Calculated properties

According to HSE (25% exact exchange in Si, 33% in Ge) defect energies in mass action, Si–15% Ge alloy with boron doping of 10^18.4 cm⁻³, grown at 900 °C under a hydrogen partial pressure of 10^−4 bar and post-annealed at 900 °C has a log10 of the free hole concentration p in cm⁻³ of 18.40 and a dopant chemical potential relative to saturation of -0.157 eV.